Formula & Symmetry & Functional & Result & observed \\
\hline
Ba2MnSe3 & Cmcm & r2SCAN & molecular-field ordering temperature 139 K; T$_{CW}$ -167 K; bandwidth of spin-wave excitations 16 meV; maximum magnon velocity 10 km/s; velocity of the slowest spin waves 0.83 km/s & Ba2MnSe3 (Pnma): Curie-Weiss temperature = -150 K (from data above 300 K, magnetic susceptibility) \\
MnGa4O8 & C2/m & r²SCAN+U & molecular-field ordering temperature 94 K; T$_{CW}$ 94 K; bandwidth of spin-wave excitations 32 meV; spin-wave stiffness 12 meV Å² & - \\
tetragonal Sc$_{4}$FeCu & P4/mmm, #123 & r2SCAN & molecular-field ordering temperature 1250 K; T$_{CW}$ 1240 K & - \\
orthorhombic K$_{2}$CoSe$_{2}$ & Ibam, #72 & r2SCAN & molecular-field ordering temperature 394 K; T$_{CW}$ -381 K; bandwidth of spin-wave excitations 75 meV; maximum magnon velocity 36 km/s & - \\
rhombohedral CdMnBr$_{4}$ & R$\bar{3}$m, #166 & r²SCAN+U+rVV10 & molecular-field ordering temperature 15 K; T$_{CW}$ 15 K; bandwidth of spin-wave excitations 2.7 meV & - \\
KSrRhO3 & C2/m & r2SCAN & molecular-field ordering temperature 372 K; T$_{CW}$ 265 K & - \\
orthorhombic Zr$_{3}$TiSb$_{2}$ & Immm, #71 & r2SCAN & molecular-field ordering temperature 435 K; T$_{CW}$ -332 K; bandwidth of spin-wave excitations 328 meV & - \\
Fe2O2(TeO3) & P21/c & r2SCAN & molecular-field ordering temperature 711 K; T$_{CW}$ -787 K; bandwidth of spin-wave excitations 93 meV; velocity of the slowest spin waves 11 km/s & - \\